DFT results

Within r2SCAN meta-GGA, RbNa3Li12Si4O16 [I4/m] is found to have a bulk modulus of 78 GPa.
Ti4AlN2S [P-6m2] was studied in r2SCAN meta-GGA, where its density of states within about 0.2 eV of the Fermi level equals 0.487 states/eV per atom.
Within r²SCAN with HSE06 band edges, F on O's site in CaAl4O7 [C2/c] (site 8f at 0.12 0.25 0.65, in the growth that favours it most) is found to have a formation energy with Fermi level in mid gap of 0.13 eV.
Within r2SCAN meta-GGA, KNaLaNbO5 [P4/nmm] is found to have a mean phonon frequency (K) of 99 cm-1, a mean phonon frequency (Na) of 225 cm-1, a mean phonon frequency (La) of 136 cm-1, a mean phonon frequency (Nb) of 275 cm-1 and a mean phonon frequency (O) of 396 cm-1.
TaPd5P [P4/mmm] was studied in r2SCAN meta-GGA, where its reflectance (450 nm) equals 49 %, its reflectance (550 nm) equals 56 %, its reflectance (633 nm) equals 61 % and its reflectance (650 nm) equals 60 %.
Within r2SCAN meta-GGA, Zr3TiN4 [Pm-3m] is found to have a daylight through a 10 nm film of 71 % and a mean interband ε2 from 800 to 2500 nm of 12.
Within r2SCAN meta-GGA, Y4PtS3 [Cmmm] is found to have an elastic constant (C44) of 36.9 GPa, an elastic constant (C55) of 75.0 GPa and an elastic constant (C66) of 33.7 GPa.
Within HSE06 hybrid DFT, C on O's site next to N on O's site in alpha-quartz SiO2 [P3221] (remark: C_O–N_O(+3) may not be converged; the host may rearrange around C_O–N_O(+3); shallow levels aren't counted) is found to have a highest stable charge of 3 e.
Within r2SCAN meta-GGA, Pd4Ni [Immm] (on the lattice of Rh4Ni) (remark: doubtful: the result may have an error that comes from the set-up or the analysis) is found to have a lowest optical phonon at the zone centre (negative if imaginary) of -230.8 cm⁻¹.
CsRbPb2 [I41/acd] was studied in r²SCAN+rVV10, where its formation energy equals -0.37 eV per atom.
Within r²SCAN+rVV10, Cd4Te3Se [R3m] (remark: without LO-TO splitting) is found to have a highest zone-center phonon frequency of 186 cm⁻¹.
W2MoSe2S4(0001) [P-6m2] (S-terminated, with W, S and Se beneath) was studied in r²SCAN+rVV10, where its cleavage energy equals 15.7 meV/Å² and its tensile surface stress averaged over directions equals 0.0 N/m.
Within r2SCAN meta-GGA, Ni2In-type MnCoSi [P63/mmc] is found to have a states at the Fermi level of 0.41 per eV per atom.
Within r2SCAN meta-GGA, FeCoP [P-62m] is found to have a field gradient Vzz (Fe) of -1.38 ×10²¹ V/m², a field gradient's asymmetry (Fe) of 0.05, a field gradient Vzz (Co) of 7.38 ×10²¹ V/m², a field gradient's asymmetry (Co) of 0.91, a quadrupole coupling size (Co) of 75.0 MHz and a highest NQR line (Co) of 14.6 MHz.
A nitrogen dopant on a sulfur site in FePS [P21/c] was studied in r²SCAN with HSE06 band edges, where its emission width at 300 K (hole capture at charge -1) equals 0.26 eV.
Within PET-OMat-S (machine-learned potential), WPt4Cu3 [I4/mmm] is found to have a shear modulus (Hill average) of 75.10 GPa, a Young's modulus (Hill average) of 200.5 GPa, an elastic constant C11 of 276.8 GPa, an elastic constant C12 of 178.1 GPa, an elastic constant C13 of 163.0 GPa and an elastic constant C33 of 263.4 GPa.